Computed values

| Crystal | Space group | measured | Method | Result |
|---|---|---|---|---|
| HfZrCO | P4/mmm, No. 123 | - | PBEsol | density 10.28 g/cm^3; average nearest-neighbor distance 2.279 Å; unit cell dimension a 3.248 Å; unit cell dimension c 4.558 Å; O-site bond length averaged over the 6 nearest neighbours 2.291 Å |
| RbLi₂AsS₄ | I-42m, No. 121 | - | r2SCAN | density 2.66 g/cm^3; decomposition energy ΔE_d (compound minus competing phases) 3 meV per atom; cohesive energy per atom 3.31 eV/atom |
| LiHf₂AsS₃ | P2₁/m, No. 11 | - | r2SCAN | density 5.89 g/cm^3; decomposition energy ΔE_d (compound minus competing phases) 19 meV per atom; cohesive energy per atom 5.26 eV/atom |
| CsMnAuTe₂ | Cmme, No. 67 | - | r2SCAN+rVV10 | density 6.35 g/cm^3; decomposition energy ΔE_d (compound minus competing phases) 8 meV per atom; cohesive energy per atom 3.34 eV/atom |
| Ca₅Mg₂F₁₂ | P-1, No. 2 | - | r2SCAN | density 2.79 g/cm^3; decomposition energy ΔE_d (compound minus competing phases) 131 meV per atom; cohesive energy per atom 5.11 eV/atom |
| SrEuMgWO6 | F-43m | - | r2SCAN | density 7.34 g/cm^3; decomposition energy ΔE_d (compound minus competing phases) 16 meV per atom; cohesive energy per atom 6.07 eV/atom |
| LaIrGe | P213 | - | r2SCAN | density 9.73 g/cm^3; decomposition energy ΔE_d (compound minus competing phases) -29 meV per atom; cohesive energy per atom 5.92 eV/atom; Fermi-level density of states 0.28 per eV per atom |
| iron oxyhydroxide | R3m, No. 160 | FeO(OH) (phase not stated): density 4.37 g/cm³ | r2SCAN | density 3.94 g/cm^3; decomposition energy ΔE_d (compound minus competing phases) 60 meV per atom; cohesive energy per atom 4.56 eV/atom |